Crystal	Space group	Case	Functional	Index of refraction at λ = 589 nm (HSE06)	Δn at 589 nm (HSE06 bands)
zincblende GaSb	F-43m	wavelength: 589	hybrid DFT (HSE06)	4.48	0.000